DFT results

compound & space group & system & method & remark & ΔE_H* (HSE06+D4) [eV] \\
\hline
D022-TiGa$_3$(112) surface & - & - & the study of adsorption in HSE06+D4 (starting from r2SCAN's structures) & - & -0.37 \\
HfZr$_5$N$_5$(010) surface & C2/m, monoclinic & - & the study of adsorption in HSE06+D4 (starting from r2SCAN's structures) & - & -0.82 \\
Sr3CdO4 & Pm-3m & (110) surface & the study of adsorption in HSE06+D4 (starting from r2SCAN's structures) & at this coverage & -0.366 \\
wurtsalt ZnZrN$_2$(11$\bar{2}$0) surface & - & - & the study of adsorption in HSE06+D4 (starting from r2SCAN's structures) & - & -0.13 \\